Calculated properties

At the DFT-r2SCAN level, orthorhombic Al5Ni2Ba [No. 71] shows a Ba 5p orbital occupancy per atom of 5.9, a band center ε_5p − EF of occupied Ba states of -13.10 eV, a Ni 3d orbital occupancy per atom of 8.9, a band center ε_3d − EF of occupied Ni states of -2.27 eV, an Al 3p orbital occupancy per atom of 2.3 and a band center ε_3p − EF of occupied Al states of -3.11 eV.
At the DFT-r2SCAN level, monoclinic Hf4ScN4 [No. 12] shows a ρ of 11.76 g/cm3, a decomposition energy (negative if stable) of 47 meV atom⁻¹, an atomisation energy per atom of 7.19 eV/atom and an electronic density of states at the Fermi level N(EF) of 0.36 per eV per atom.